We ran r2SCAN on rock salt barium monotelluride (Fm3̄m, #225) (-1% biaxial strain in the (001) plane) and found that its directionally averaged hole effective mass (harmonic mean) is 0.424 m₀, its strain-induced change in total energy is 2.414 meV atom⁻¹ and its mean in-plane normal stress in the tension-positive convention is -0.853 GPa. We ran constrained RPA (on r2SCAN's bands without spin) on terbium orthochromite (Pnma, #62) (bands: r2scan) and found that its cRPA Hubbard U for the frontier d bands is 3.5 eV, its cRPA Hund's coupling J for the frontier d bands is 0.45 eV, its cRPA U/W ratio of the frontier d bands is 2.13 and its ratio of the intersite electron-transfer energy cost to the hopping-induced orbital broadening is 3.11. We ran r2SCAN+D4 on BiIPt (P4/nmm, #129) and found that its calculated E_gap is 0.00 eV. We ran r2SCAN on Ge₃Mn₅N (P6₃/mcm, #193) and found that its formation energy from the elements is -0.23 eV atom⁻¹.